First-principles data

Hf₁₅TiO₉N₁₅ [R3]; r2SCAN; cell volume (hexagonal axes, Z = 3): 1510 Å³
Tl2PbGeS4 [P21/c]; r²SCAN+rVV10; volume of the unit cell: 842.6 Å³; number of formula units Z: 4; volume per atom: 26.33 Å³
ThZr2O6 [C2/m]; MACE-MPA-0 (machine-learned potential); volume of the unit cell (18 atoms): 273.6 Å³; volume per atom: 15.20 Å³
SbTeI [C2/m]; RPBE (remark: it relaxed far from the starting structure); unit cell volume (12 atoms): 618.1 Å³; volume per atom: 51.51 Å³